Simulation summary

Ba5TiN4F2 (Amm2)
functional: r2SCAN meta-GGA
conventional cell volume (24 atoms): 505.7 Å³

Cd3SSe2 (#44)
functional: DFT (PBE)
conventional cell volume (Z = 2): 344.3 Å³

CSn2N4 (#6)
functional: PET-OMat-S (machine-learned potential)
conventional cell volume: 182.7 Å³
number of formula units Z: 2

SiP (P-3m1)
functional: r2SCAN+D3(BJ)
conventional cell volume: 81.65 Å³
number of formula units Z: 2

SrBiO2Cl (#63)
functional: r2SCAN+rVV10
conventional cell volume (20 atoms): 391.0 Å³

Ta3Nb3Sn2 (Pmm2)
functional: DFT (PBEsol)
conventional cell volume: 145.5 Å³
number of atoms in the cell: 8
volume per atom: 18.18 Å³

Tl2CuRhCl6 (#146)
functional: r2SCAN meta-GGA
conventional cell volume (hexagonal axes, 30 atoms): 742.5 Å³

SrAg2GaSn (#107)
functional: AM05
conventional cell volume: 230.6 Å³
number of formula units Z: 2

ZnIn2SiP4 (#121)
functional: r2SCAN+rVV10
conventional cell volume (16 atoms): 351.5 Å³
volume per atom: 21.97 Å³

Sr2ZnSiS5 (#14)
functional: r2SCAN meta-GGA
conventional cell volume: 846.4 Å³
number of formula units Z: 4

PbS2 (#137)
functional: DFT-LDA
conventional cell volume: 145.6 Å³
number of formula units Z: 2

WNbC2 (#44)
functional: DFT (PBE)
conventional cell volume (Z = 2): 88.00 Å³

tetragonal PbTiO3 (P4mm)
functional: DFT (PBEsol)
remark: doubtful: it relaxed to a cell whose proportions differ from the given one's by over 8%
conventional cell volume (Z = 1): 63.38 Å³
volume per atom: 12.68 Å³

Cs3Rb3Au2Ge8 (#25)
functional: MACE-MPA-0 (machine-learned potential)
conventional cell volume: 578.5 Å³
number of formula units Z: 1

VMoN2 (#166)
functional: DFT (PBE)
remark: doubtful
conventional cell volume (hexagonal axes, 12 atoms): 113.4 Å³

La2ZnVO6 (#148)
functional: PET-OMat-S (machine-learned potential)
conventional cell volume (hexagonal axes, Z = 3): 374.0 Å³
volume per atom: 12.47 Å³

AgHgO2 (P21/c)
functional: r2SCAN+rVV10
conventional cell volume (Z = 2): 117.5 Å³

YMg3Si4 (#38)
functional: r2SCAN meta-GGA
conventional cell volume: 316.8 Å³
number of formula units Z: 2

MnFe2PdCo2 (#99)
functional: r2SCAN+rVV10
remark: doubtful: it relaxed to a cell whose proportions differ from the given one's by over 8%
conventional cell volume (6 atoms): 74.56 Å³

SrIr2GeSi (#107)
functional: r2SCAN meta-GGA
conventional cell volume (Z = 2): 184.2 Å³

RbGeBrF2 (#11)
functional: r2SCAN+rVV10
conventional cell volume: 249.5 Å³
number of atoms in the cell: 10

Zr2MoSi2 (#127)
functional: OFR2
conventional cell volume: 168.8 Å³
number of atoms in the cell: 10

SmZnAsO (#129)
functional: r2SCAN meta-GGA
conventional cell volume: 143.2 Å³
number of formula units Z: 2

NaMgVO4 (R-3)
functional: r2SCAN meta-GGA
conventional cell volume (hexagonal axes, Z = 6): 576.7 Å³

SiP2O7 (#176)
functional: r2SCAN meta-GGA
conventional cell volume: 231.6 Å³
number of formula units Z: 2

InSn3GeTe5 (#160)
functional: r2SCAN+rVV10
conventional cell volume (hexagonal axes): 901.2 Å³
number of formula units Z: 3

FeBrCl2 (#12)
functional: r2SCAN+U+rVV10
conventional cell volume: 393.3 Å³
number of atoms in the cell: 16

NbTa2Mo3 (Cmm2)
functional: SevenNet-l3i5 (machine-learned potential)
conventional cell volume (12 atoms): 203.5 Å³

theta-Al2O3
functional: PET-OMat-S+D3(BJ) (machine-learned potential)
conventional cell volume: 189.3 Å³
number of formula units Z: 4

CuAl (P-6m2)
functional: r2SCAN meta-GGA
conventional cell volume: 26.60 Å³
number of atoms in the cell: 2

AgIn26As26I (#160)
functional: DFT (PBEsol)
conventional cell volume (hexagonal axes, 162 atoms): 4607 Å³

MoCo (#51)
functional: r2SCAN+rVV10
conventional cell volume: 50.17 Å³
number of formula units Z: 2
volume per atom: 12.54 Å³